Simulation summary

We ran r²SCAN on NdPtAl [No. 62] and found that its B_0 is 109 GPa.
When Na₆HgF₁₂ [No. 148] is calculated with r²SCAN, the Bader volume averaged over Na sites is 8.2 Å³, the Bader volume averaged over Hg sites is 14.6 Å³ and the Bader volume averaged over F sites is 16.5 Å³.
When Rb3CeV2O8 [P-3m1] is calculated with r2SCAN+U, the mean atomic volume is 18.4 Å3/atom.
We ran r²SCAN on Sr₃LaV₃O₁₂ [No. 8] and found that its Bader volume averaged over Sr sites is 16.4 Å³, its Bader volume averaged over La sites is 18.8 Å³, its Bader volume averaged over V sites is 7.2 Å³ and its Bader volume averaged over O sites is 15.0 Å³.
We ran r2SCAN+U on the (11-20) surface of Ba6Ni5O15 [R32] (ending in 3 Ba over 3 O, from the bulk band edges) and found that its surface ionization potential is 3.67 eV.
When K₂CuAsBr₆ [No. 225] is calculated with r2SCAN+rVV10, the Cu–Br nearest-neighbor distance is 2.58 Å, the As–Br nearest-neighbor distance is 2.65 Å and the K–Br nearest-neighbor distance is 3.70 Å.
We ran GGA-PBEsol on K2AcLaS4 [P2/m] and found that its min. optical phonon freq. at Γ (imag. as negative) is 58.74 cm-1, its average high-frequency dielectric constant is 4.719 and its long-wavelength refractive index n_∞ averaged over polarisation directions is 2.172.
We ran r2SCAN with HSE06 band edges on Li on Zn's site in BaLa2ZnS5 [I4/mcm] (in the growth that favours it most) and found that its defect formation energy at the valence band maximum (q = +1) is 0.69 eV, its defect formation energy at the valence band maximum (q = 0) is 0.89 eV and its defect formation energy at the valence band maximum (q = -1) is 1.09 eV.
We ran rMGGAC on Cr₃NbHf₂N₆ [No. 156] and found that its magnetic moment is 0.62 μB/atom.
When Zn₂NpO₂(PO₄)₂ [No. 12] is calculated with r2SCAN+U, the absolute difference between majority- and minority-spin VBM energies is 0.02 eV and the opposite-spin conduction band edge above the CBM is 0.33 eV.
We ran r2SCAN+rVV10 with HSE06 band edges on a marcasite-type NiSb₂(101) contact to orthorhombic RuGa₂(010) (remark: this method failed a lab check: a barrier's change between two metals on one substrate) and found that its electron injection barrier is 0.907 eV and its hole injection barrier is -0.318 eV.
When Ba3YMg4 [P4/mmm] is calculated with r²SCAN, the on-site magnetic moment m_Y is 0.09 μ_B.
We ran r²SCAN on YHf₂N₃ [No. 164] and found that its temperature coefficient of resistance (TCR) at 300 K is 0.43 % per K, its volume resistivity at 77 K is 1.6 μΩ·cm, its 300 K resistivity of a 8 nm line along the most conductive of the three axes is 28 μΩ·cm, its current-weighted MFP at 300 K is 7.1 nm, its Drude lifetime τ_D at T = 300 K is 6.9 fs and its electronic heat conductivity λ_e at 300 K by the Wiedemann–Franz–Lorenz law is 48 W m⁻¹ K⁻¹.
When YMnIr₂Al [No. 119] is calculated with BEEF-vdW (remark: not the ground state), the formation energy is -0.63 eV per atom.
When substitutional Cr on the Li site in Li₄InAsO₆ [No. 5] (site 2a at 0 0.67 0) is calculated with r2SCAN with HSE06 band edges, the E_ZPL (hole capture, initial charge +1) is 3.32 eV, the Franck-Condon shift d_FC for capture of a hole by a center of charge +1 is 1.29 eV, the mean phonon energy of the q → q + 1 hole-capture transition with q = +1 is 66 meV, the lower bound on the electron–phonon coupling strength (Huang–Rhys S) for hole capture at defect charge +1 is 19.7, the classical hole capture barrier (q = +1) is 0.79 eV and the peak photon energy emitted if hole capture by the +1 charge state is radiative is 2.02 eV.
We ran r2SCAN+U on BiMn₂InO₆ [No. 146] and found that its energy above hull (E_hull) is 68 meV/atom, its ρ is 7.39 g/cm³ and its ΔE_f with SOC is -1.730 eV per atom.
When YNiGa [No. 194] is calculated with r²SCAN, the Ni–Ga nearest-neighbor distance is 2.44 Å and the Y–Ni nearest-neighbor distance is 3.03 Å.
When CsAcSnS3 [P21/m] is calculated with r2SCAN+rVV10, the Bader volume averaged over Cs sites is 39.2 Å³, the Bader volume averaged over Ac sites is 25.3 Å³, the Bader volume averaged over Sn sites is 25.0 Å³ and the Bader volume averaged over S sites is 36.9 Å³.
When Ti6InSb [Amm2] is calculated with r²SCAN, the magnetic moment is 0.00 μB/atom.
When ScFeNiP₂ [No. 119] is calculated with r2SCAN with spin–orbit coupling, the m_L(Ni) with spins along the c direction is 0.009 μ_B and the Ni orbital moment for magnetization along the a axis is 0.002 μ_B.
We ran r2SCAN shifted to the HSE06 gap on Cs₂TlCa₂F₇ [No. 139] and found that its threshold energy for direct absorption of 1 per micrometer is 6.40 eV, its calculated onset–gap separation (E_onset − E_gap) is 0.00 eV, its threshold energy for direct absorption of 10 per micrometer is 6.43 eV, its direct absorption coefficient at 589 nm is 0.00 per μm and its theoretical maximum power conversion efficiency of a 0.5 μm thick solar cell from direct absorption is 0.0 %.
We ran r2SCAN+U on Na2WF7 [C2/c] and found that its average net Bader charge per Na atom is 0.92 e, its average net Bader charge per W atom is 3.20 e and its average net Bader charge per F atom is -0.72 e.
We ran r²SCAN on V₂CoPt₂ [No. 12] and found that its magnetic moment is 0.00 μB/atom.
We ran HSE06 with spin–orbit coupling on the MgZnO (18.75% Mg)/Mg₀.₀₆₂₅Cd₀.₁₂₅Zn₀.₈₁₂₅O heterojunction on GaN(0001) and found that its conduction band offset of Mg₀.₀₆₂₅Cd₀.₁₂₅Zn₀.₈₁₂₅O with respect to Mg₀.₁₈₇₅Zn₀.₈₁₂₅O is -0.491 eV, its calculated band gap of Mg₀.₁₈₇₅Zn₀.₈₁₂₅O is 2.84 eV and its calculated band gap of Mg₀.₀₆₂₅Cd₀.₁₂₅Zn₀.₈₁₂₅O is 2.19 eV.
We ran r²SCAN on CaMg₂Al₂ [No. 139] and found that its Bader volume averaged over Ca sites is 16.2 Å³, its Bader volume averaged over Mg sites is 9.0 Å³ and its Bader volume averaged over Al sites is 43.2 Å³.
We ran r2SCAN+rVV10 with HSE06 band edges on a Te monovacancy in alpha-GaGeTe (in the growth that favours it most) and found that its defect formation energy at the valence band maximum (q = +2) is 2.73 eV, its defect formation energy at the valence band maximum (q = 0) is 1.89 eV, its defect formation energy at the valence band maximum (q = -1) is 2.36 eV, its defect formation energy at the valence band maximum (q = -2) is 2.89 eV and its defect formation energy at the valence band maximum (q = -3) is 4.25 eV.
When Tc3C2 [P-6m2] is calculated with r²SCAN, the mean atomic volume is 10.7 Å3/atom.
When Ca₃Ag₄Ge₄ [No. 71] is calculated with r²SCAN, the mean atomic volume is 20.9 Å3/atom.
We ran r2SCAN+rVV10 on TaN(112̄0) [P6̄2m] on orthorhombic Zn₂SnO₄(010) [spinel (110)] and found that its shortest nearest-neighbor distance across the interface is 2.18 Å.
When the (112̄0) facet of InCrO₂ [No. 166] (7.5 Å film) is calculated with DFT-LDA (remark: doubtful: it includes the strain energy of another functional's geometry), the E_surf is 1.75 J/m2.
We ran r2SCAN+U+rVV10 on C₄H₁₂Cu₃Mo₂N₂O₁₀ [No. 2] and found that its average net Bader charge per N atom is -1.11 e, its average net Bader charge per H atom is 0.22 e, its average net Bader charge per Cu atom is 1.23 e, its average net Bader charge per Mo atom is 2.73 e, its average net Bader charge per C atom is 0.30 e and its average net Bader charge per O atom is -1.08 e.
We ran r²SCAN on ordered InSb₀.₅As₀.₅ [No. 123] (1 + 1 superlattice) and found that its N(E) within ~0.4 eV of E_F is 0.536 states/eV per atom.